DFT results

RuSe (P63/mmc, #194) was studied in DFT-HSE06, where its theoretical band-gap energy equals 0.00 eV.
ordered Ba0.5Ca0.5ZnIn (P-3m1, #164) was studied in DFT-r2SCAN, where its Drude plasma energy ħΩ_p equals 3.57 eV, its r.m.s. Fermi speed equals 6.05 ×10⁵ m/s, its bulk resistivity × electron mean free path equals 24.9 ×10⁻¹⁶ Ω m², its lowest plasma frequency ωp equals 3.23 eV, its highest plasma frequency ωp in any direction equals 3.72 eV and its ρ × λ (best axis) equals 23.3 ×10⁻¹⁶ Ω m².
Within DFT-r2SCAN, TiGe (Cmcm, #63) is found to have a volume-normalised absorption cross-section of a small spherical particle in water over 400–700 nm of 15 μm²/μm³ and a volume-normalised absorption cross-section of a small spherical particle in water over 700–1350 nm of 5.2 μm²/μm³.
RbTmO2 (0001) [R-3m] with a Cr2AlC (0001) [P63/mmc] overlayer, coincidence cell 3 was studied in r2SCAN+rVV10 (remark: this method failed a lab check: work of separation), where its work of separation (WoS) equals 0.416 J m-2.
Ba3SnSb2O9 (P-3m1) was studied in DFT-r2SCAN, where its Ba 5d projected DOS at the Fermi level (states/eV per Ba atom) equals 0.002, its Sn 5s projected DOS at the Fermi level (states/eV per Sn atom) equals 0.062, its Sn 5p projected DOS at the Fermi level (states/eV per Sn atom) equals 0.029, its Sb 5s projected DOS at the Fermi level (states/eV per Sb atom) equals 0.18, its Sb 5p projected DOS at the Fermi level (states/eV per Sb atom) equals 0.037 and its O 2p projected DOS at the Fermi level (states/eV per O atom) equals 0.050.
Within DFT-r2SCAN, Nd3Pt4 (R-3, #148) is found to have a V/N of 22.3 Å^3/atom.
the Ni3Pt2 (511) surface (Cmmm, #65) (slab: large) was studied in DFT-r2SCAN, where its r2SCAN-calculated adsorption energy E_ads for CO equals -1.717 eV.
Interstitial Li in ZnO (F-43m) was studied in DFT-HSE06, where its (+1/0) charge transition level above the VBM equals 2.37 eV and its (+1/0) charge transition level below the CBM equals 0.03 eV. Experiment gives ZnO (P63mc) a defect level below the conduction band of 0.05 eV (for Li, donor, interstitial).
CsKGa2H8 (R-3) was studied in DFT-HSE06, where its theoretical lowest direct bandgap equals 6.21 eV and its theoretical Eg^SOC equals 5.95 eV.
NbTe4Br (C2/c) was studied in phonons at Γ and the response to a field (r2SCAN+rVV10), where its static dielectric constant used in AMSET equals 25.9 and its effective polar optical phonon energy equals 16 meV.
Within PET-MAD-S 1.6 (machine-learned potential), VMoSi3C5 (P3m1, #156) is found to have a heat of formation of -0.05 eV atom⁻¹.
YScCTe (P-6m2, #187) (on the lattice of YScCSe) was studied in MS1, where its mean density of states in a window of roughly ±0.2 eV centred on EF equals 0.135 states/eV per atom.
Within DFT-r2SCAN, Mg4PdPt2 (R-3m) is found to have an occupation n_4d per Pd atom of 9.6, an occupied Pd 4d band center relative to the Fermi level of -2.99 eV, an occupation n_5d per Pt atom of 9.5 and an occupied Pt 5d band center relative to the Fermi level of -3.17 eV.
Within DFT-r2SCAN, GeTa3(PO4)6 (R3, #146) is found to have a rate of change of the band gap with pressure of 38.2 meV/GPa, a theoretical V(dE_g/dV) of -2.46 eV, a theoretical change in the smallest direct energy gap per unit volumetric strain of -2.42 eV and an inverse volume compressibility of 64.6 GPa.
Within r2SCAN+rVV10, the 119Sn Mössbauer spectrum of Y5SnTe4 (I4/m) is found to have a δ(Sn) relative to CaSnO3 or SnO2 of 1.82 mm/s, a ΔEQ(Sn) of -0.36 mm/s, an EFG tensor eigenvalue Vzz for Sn of 4.38 ×10²¹ V/m² and a Sn-site field-gradient asymmetry parameter of 0.00.
Ca2LaAgF8 (I4/mmm) was studied in r2SCAN shifted to the HSE06 gap, where its refractive index n (λ → ∞) equals 1.53, its high-frequency dielectric constant equals 2.35, its index of refraction n for 589 nm light equals 1.54, its long-wavelength Δn equals 0.006, its optical birefringence at 589 nm equals 0.006 and its Abbe coefficient equals 83.
the Ge/Hg0.125Mg0.875S0.75Se0.125Te0.125 heterojunction (substrate: In0.3125Ga0.6875As(110)) was studied in HSE06 with spin–orbit coupling, where its band offset VBM(Ge) − VBM(Hg0.125Mg0.875S0.75Se0.125Te0.125) equals 2.09 eV, its theoretical bandgap of Ge equals 0.218 eV and its theoretical bandgap of Hg0.125Mg0.875S0.75Se0.125Te0.125 equals 2.60 eV.
ordered Mg0.5Zn0.5S (Cm, #8) was studied in DFT-r2SCAN, where its elastic modulus c44 equals 32.4 GPa, its elastic modulus c55 equals 28.7 GPa, its elastic modulus c66 equals 19.3 GPa, its elastic modulus c15 equals 3.7 GPa, its elastic modulus c25 equals 9.1 GPa and its elastic modulus c35 equals -12.3 GPa.
K2AuF (R-3m) was studied in vdW-DF2, where its heat of formation equals -1.81 eV atom⁻¹.
Within DFT-r2SCAN, TaVC2 (R-3m, #166) is found to have a net magnetic moment μ of 0.00 Bohr magnetons per atom.
the Heusler Rh2MnGe (331) surface (Fm-3m, #225) was studied in DFT-r2SCAN, where its γ_surf equals 1.70 J m-2.
Sr3Mn2O5Cl2 (I4/mmm, #139) was studied in r2SCAN+U, where its ε2 at 0.5 eV excluding the intraband (Drude) term equals 3.5, its ε2 at 0.75 eV excluding the intraband (Drude) term equals 5.3, its ε2 at 1 eV excluding the intraband (Drude) term equals 4.2, its ε2 at 1.25 eV excluding the intraband (Drude) term equals 1.3, its ε2 at 1.5 eV excluding the intraband (Drude) term equals 0.11 and its ε2 at 2 eV excluding the intraband (Drude) term equals 2.3.
CuAgHgSnS4 (I-4, #82) (+0.75% biaxial strain in the (001) plane) was studied in PET-MAD-S 1.6 (machine-learned potential), where its minimum optical phonon frequency ω_min at the Γ point (imaginary modes negative) equals 34.55 cm⁻¹.
Within DFT-r2SCAN, Rb2Np3ZrO12 (R-3m) is found to have a formation energy relative to the convex hull of 40 meV atom⁻¹, an atomization energy per atom of 6.02 eV atom⁻¹, a density of 5.93 g/cm^3 and an E_form (SOC) of -3.052 eV atom⁻¹.